Computed values

- Hf₄CoP (space group P4/mcc, #124): DFT-r2SCAN pressure coefficient dω/dp of the highest optical phonon 4.2 cm-1/GPa, −d ln ω_max/d ln V 1.95, minimum phonon Gruneisen parameter with a low-frequency cutoff of 50 cm-1 0.4, bulk modulus B 144 GPa
- MgScGaO4 (space group Imma), O vacancy, site 8h at 0 0.01 0.25: r2SCAN with HSE06 band edges (remark: further charges may be stable) zero-phonon line (ZPL) for hole capture at q = +1 2.89 eV, relaxation energy E_rel (hole capture, initial charge +1) 1.71 eV, avg. phonon energy (h⁺ capture at q = +1) 43 meV, lower bound on the HR factor for hole capture at charge +1 39.8, classical nonradiative hole-trapping barrier (defect charge +1 before capture) 0.20 eV, free-to-bound emission peak (radiative hole capture, initial q = +1) 1.18 eV
- V₃S₄ (space group C2/m, #12): DFT-r2SCAN 1D u_rms(V) at 298 K 0.074 Å, 1D u_rms(S) at 298 K 0.073 Å
- orthorhombic Pd₃Te₂(010) on top of orthorhombic Sb₂S₃(101): r2SCAN+rVV10 with HSE06 band edges (remark: this method failed a lab check: a barrier's change between two metals on one substrate) electron Schottky barrier 0.77 eV, hole Schottky barrier 1.01 eV
- Fr(NH3)2NH2 (space group C2221): r2SCAN+rVV10 computed smallest direct gap 2.45 eV, computed electronic band gap Eg with SOC included 2.46 eV, computed smallest same-k valence-to-conduction gap with SOC 2.46 eV
- MgTiO(BO₃) (space group Pmc2₁, #26): r2SCAN+U shifted to the HSE06 gap index of refraction for a-polarized light (589 nm) 1.85, n (E ∥ b, λ = 589 nm) 1.90, refractive index n in the crystallographic c direction at λ = 589 nm 1.84
- AgCrZrS₄ (space group Imma, #74): DFT-r2SCAN pressure coefficient dω/dp of the highest optical phonon 5.8 cm-1/GPa, −d ln ω_max/d ln V 1.22, minimum phonon Gruneisen parameter with a low-frequency cutoff of 50 cm-1 -0.6, bulk modulus B 79 GPa
- YZrNi₂ (space group P2₁/m, #11): DFT-r2SCAN imaginary part of the interband dielectric function at 3 eV 15, imaginary part of the interband dielectric function at 5 eV 8.3
- CaHfIr₂ (space group P4/mmm, #123): DFT-r2SCAN abs. cross section per particle volume (small sphere in water, 400–700 nm) 23 μm²/μm³, abs. cross section per particle volume (small sphere in water, 700–1350 nm) 4.8 μm²/μm³
- Sr₂Pd₃PtSi₄ (space group P4̄m2, #115): DFT-r2SCAN average atomic basin volume of strontium from Bader analysis 17.2 Å3, average atomic basin volume of palladium from Bader analysis 21.2 Å3, average atomic basin volume of platinum from Bader analysis 23.9 Å3, average atomic basin volume of silicon from Bader analysis 15.8 Å3
- Rh₄As₄SO₃ (space group Cm, #8): HISS conduction-band effective mass 0.75 m_e
- SrSc₂In₃ (space group P4/mmm, #123), Ag_{In} defect (14-fold site), sublattice concentration 1/12: DFT-r2SCAN electronic density of states near the Fermi level (within about 0.4 eV) 0.633 states/eV per atom
- Cu₂GaAlO₄ (101̄1) surface (space group P3̄m1, #164), top layer half a plane of Ga, then O, from the bulk band edges: DFT-r2SCAN valence band maximum below the vacuum level 4.36 eV
- Zn₂Ni₃O₈ (space group C2/m, #12), temp. 300 K: r2SCAN+U κL 18 W/(m K), isotope-pure lattice thermal conductivity (LTC) 18 W/(m K), lattice thermal conductivity at a grain size of 100 nm 8.8 W/(m K), phonon thermal diffusivity 5.8 mm²/s, heat capacity at constant volume (Cv) 3.01 MJ/(m³ K), heat-capacity-weighted anharmonic linewidth (% of frequency) 1.1
- C8H4O8Pb2 (space group P-1): r2SCAN+rVV10 bulk modulus B0 39 GPa
- KBa₂SrCrTiRu₂O₁₂ (space group Cmme, #67): r2SCAN+U ρ_calc 6.06 g/cc, energy relative to competing phases 50 meV atom⁻¹
- LaPdAuIn (space group R3m): DFT-r2SCAN C11 128 GPa, C12 80.7 GPa, C13 58.7 GPa, C33 87.1 GPa, C44 29.0 GPa, C14 -2.9 GPa
- Ba₂InAsS₅ (space group Cmc2₁, #36): HSE06+SOC thermoelectric power of the undoped crystal at 900 K -162 μV K⁻¹
- Ba3Mg (space group P4/mmm): DFT-r2SCAN width of the photon-energy range with hyperbolic dispersion 0.00 eV, mean imaginary dielectric constant ε₂ due to interband transitions at wavelengths of 800 to 2500 nm 22
- Hf₃Rh₄Al (space group P4/mmm, #123): DFT-r2SCAN imaginary part of the interband dielectric function at 3 eV 12, imaginary part of the interband dielectric function at 5 eV 14
- Li₅AtCl₄ (space group P3m1, #156): DFT-HSE06 computed smallest direct gap 3.21 eV, computed electronic band gap Eg with SOC included 2.20 eV, computed smallest same-k valence-to-conduction gap with SOC 2.20 eV
- Mg3Cr2O8 (space group C2221): r2SCAN+U modulus of rigidity (G) 67.0 GPa, modulus of elasticity in tension 170 GPa, negative ratio of transverse to axial strain 0.27, ρ_calc 3.58 g/cc, bulk modulus −V(∂P/∂V) 120 GPa, universal elastic anisotropy (AU) 0.06
- C₆H₄IN₃ (space group P2₁/c, #14): r2SCAN+rVV10 C 2p orbital occupancy per atom 2.8, DOS-weighted average of E − E_VBM over occupied C 2p states -5.28 eV, H 1s orbital occupancy per atom 0.7, DOS-weighted average of E − E_VBM over occupied H 1s states -6.40 eV, N 2p orbital occupancy per atom 3.1, DOS-weighted average of E − E_VBM over occupied N 2p states -5.08 eV
- wurtzite CdS, +2% uniaxial deformation along [0001]: Stillinger-Weber (force field) total energy per atom referenced to zero strain 3.391 meV atom⁻¹, uniaxial tensile stress (negative in compression) 2.190 GPa